Simulation summary

At the HISS level, AgTiF6 (P-1) (under biaxial strain of +1.5% in the (001) plane, other dimensions fixed) shows a lowest optical phonon at the zone centre (negative if imaginary) of 26.23 cm⁻¹.
According to GGA-PBEsol, HfSn2 (Cmcm) has a lowest optical phonon at the zone centre (negative if imaginary) of 60.54 cm⁻¹.
According to r²SCAN, MgGeN2 (P63/mmc) (on the lattice of FeGeN2) has a lowest optical phonon at the zone centre (negative if imaginary) of 20.74 cm⁻¹.
According to HSE, CoTa5 (Cmmm) has a lowest optical phonon at the zone centre (negative if imaginary) of 100.0 cm⁻¹.
According to r²SCAN, ScCu4Cd (F-43m) (-1.2% biaxial strain in the (110) plane) has a lowest optical phonon at the zone centre (negative if imaginary) of 114.7 cm⁻¹.
At the GAM level, Pt2Mo (I4/mmm) shows a lowest optical phonon at the zone centre (negative if imaginary) of 140.6 cm⁻¹.
According to GGA-PBEsol, CsLiSe (P-6m2) has a lowest optical phonon at the zone centre (negative if imaginary) of 74.52 cm⁻¹, a mean electronic relative permittivity of 4.287 and a long-wavelength refractive index (mean over directions) of 2.071.
According to r²SCAN, NbFeF6 (Fm-3m) (remark: doubtful: the run may have ended in a false, metastable or unconverged electronic or spin state) has a lowest optical phonon at the zone centre (negative if imaginary) of -875.8 cm⁻¹.
At the GGA-PBEsol level, AgTa2 (P4/nmm) shows a lowest optical phonon at the zone centre (negative if imaginary) of 80.59 cm⁻¹.
At the MACE-MPA-0 (machine-learned potential) level, Zn3CuTe4 (P-43m) (biaxially strained by -2% in the (110) plane) shows a lowest optical phonon at the zone centre (negative if imaginary) of 46.07 cm⁻¹.
According to HSE, TiZrC (P3m1) has a lowest optical phonon at the zone centre (negative if imaginary) of 219.1 cm⁻¹.
According to PET-OMat-S (machine-learned potential), TaK3Te4 (I-43m) has a lowest optical phonon at the zone centre (negative if imaginary) of 47.46 cm⁻¹.
According to r²SCAN, AlInAu2S2Se2 (C2) has a lowest optical phonon at the zone centre (negative if imaginary) of 23.85 cm⁻¹.
At the rVV10 level, MoSnS2Se2 (P-6m2) shows a lowest optical phonon at the zone centre (negative if imaginary) of -40.51 cm⁻¹.
At the GGA-PBEsol level, InLiTe2 (P-3m1) (at a pressure of 6 GPa) shows a lowest optical phonon at the zone centre (negative if imaginary) of 106.9 cm⁻¹.
At the GGA-PBEsol level, Sc2CuO (R3m) shows a lowest optical phonon at the zone centre (negative if imaginary) of 138.5 cm⁻¹.
At the HSE level, GeSi3 (I-42d) (+3% uniaxial strain along [100]) shows a lowest optical phonon at the zone centre (negative if imaginary) of 123.7 cm⁻¹.
At the GGA-PBEsol level, Al5In2P3As4 (R3m) shows a lowest optical phonon at the zone centre (negative if imaginary) of 32.74 cm⁻¹.
According to PET-MAD-S 1.6 (machine-learned potential), Sr3NF3 (Pm-3m) has a lowest optical phonon at the zone centre (negative if imaginary) of 88.49 cm⁻¹, a mean lattice thermal conductivity at 300 K of 6.352 W/(m K) and a mean lattice thermal conductivity at 300 K with a single isotope of each element of 6.365 W/(m K).
According to MACE-MPA-0 (machine-learned potential), Sn5Ge2Si3 (Imm2) (under biaxial strain of -2.4% in the (100) plane, other dimensions fixed) has a lowest optical phonon at the zone centre (negative if imaginary) of 24.21 cm⁻¹.
According to r²SCAN, CrCuSe2 (R3m) (at a pressure of 5 GPa) has a lowest optical phonon at the zone centre (negative if imaginary) of 84.52 cm⁻¹.
According to DFT-LDA, Al2Ga2Sb3As (P3m1) has a lowest optical phonon at the zone centre (negative if imaginary) of 37.97 cm⁻¹.
At the EAM (force field) level, Pt2Pd3Mg (P-3m1) (at the lattice parameters of MgPd3Ag2) shows a lowest optical phonon at the zone centre (negative if imaginary) of 61.22 cm⁻¹.
At the vdW-DF3-opt2 level, tetradymite-type Sb2SeTe2 (R-3m) shows a lowest optical phonon at the zone centre (negative if imaginary) of 44.93 cm⁻¹.